Q: What does r2SCAN+rVV10 give for glassy Al0.89Ba0.11O0.68N0.51 (remark: a learned potential made the glass)?
A: The specific heat capacity in the harmonic approximation at 100 K is 0.193 J g⁻¹ K⁻¹, the specific heat capacity in the harmonic approximation at 150 K is 0.329 J g⁻¹ K⁻¹, the specific heat capacity in the harmonic approximation at 200 K is 0.449 J g⁻¹ K⁻¹, the specific heat capacity in the harmonic approximation at 250 K is 0.549 J g⁻¹ K⁻¹, the specific heat capacity in the harmonic approximation at 300 K is 0.628 J g⁻¹ K⁻¹ and the specific heat capacity in the harmonic approximation at 400 K is 0.736 J g⁻¹ K⁻¹.

Q: What does r2SCAN+rVV10 give for glassy SiO2–La2O3 (96.9 mol% SiO2, 3.1 mol% La2O3) (remark: a learned potential made the glass; the cells have voids)?
A: The specific heat capacity in the harmonic approximation at 500 K is 0.880 J g⁻¹ K⁻¹ and the specific heat capacity in the harmonic approximation at 600 K is 0.938 J g⁻¹ K⁻¹.

Q: What does r2SCAN give for amorphous Fe74B20P6 (remark: a learned potential made the glass)?
A: The specific heat capacity in the harmonic approximation at 100 K is 0.231 J g⁻¹ K⁻¹, the specific heat capacity in the harmonic approximation at 150 K is 0.335 J g⁻¹ K⁻¹, the specific heat capacity in the harmonic approximation at 200 K is 0.400 J g⁻¹ K⁻¹, the specific heat capacity in the harmonic approximation at 250 K is 0.441 J g⁻¹ K⁻¹, the specific heat capacity in the harmonic approximation at 300 K is 0.468 J g⁻¹ K⁻¹ and the specific heat capacity in the harmonic approximation at 400 K is 0.500 J g⁻¹ K⁻¹.

Q: What does r2SCAN+rVV10 give for glassy ZrO2–Y2O3 (68.4 mol% ZrO2, 31.6 mol% Y2O3) (remark: a learned potential made the glass)?
A: The specific heat capacity in the harmonic approximation at 500 K is 0.528 J g⁻¹ K⁻¹ and the specific heat capacity in the harmonic approximation at 600 K is 0.543 J g⁻¹ K⁻¹.